{"formula": "Cu6OF11", "sg": "P1, No. 1", "xc": "DFT (r2SCAN)", "mean atoms-in-molecules (AIM) charge on Cu [e]": 1.45, "mean atoms-in-molecules (AIM) charge on O [e]": -0.91, "mean atoms-in-molecules (AIM) charge on F [e]": -0.71}